YBr3 in R-3
functional: r2SCAN+D3(BJ)
unit cell volume (hexagonal axes): 832.3 Å³
number of atoms in the cell: 24

Mn3Fe3Ga2 in Pmmm
functional: r²SCAN
unit cell volume: 104.5 Å³
number of formula units Z: 1

Cs4Sn3PbBr12 in I4/m
functional: MACE-MPA-0 (machine-learned potential)
unit cell volume: 1642 Å³
number of atoms in the cell: 40

Ga3AsSb2 in I-4m2
functional: PET-MAD-S 1.6 (machine-learned potential)
unit cell volume (12 atoms): 321.6 Å³

Ba2OI2 in Ibam
functional: MACE-MPA-0 (machine-learned potential)
unit cell volume (Z = 4): 746.1 Å³

KCr3F10 in Fdd2
functional: PBE+U
unit cell volume (112 atoms): 1635 Å³
volume per atom: 14.60 Å³

Zn3MnS4 in P3m1
functional: r2SCAN+U
unit cell volume (8 atoms): 161.8 Å³
volume per atom: 20.23 Å³

rock-salt ZrN in Fm-3m
functional: PBE
unit cell volume: 96.99 Å³
number of formula units Z: 4
volume per atom: 12.12 Å³

TaV2C in Cmcm
functional: vdW-DF3-opt2
unit cell volume: 187.7 Å³
number of atoms in the cell: 16

Al in P6/mmm
functional: PBE
unit cell volume: 51.46 Å³
number of atoms in the cell: 3

TaTiCo4Mo2 in P-4m2
functional: PBEsol
unit cell volume (8 atoms): 102.0 Å³

Ba4Te3S in Pm-3m
functional: PBEsol
unit cell volume: 316.8 Å³
number of formula units Z: 1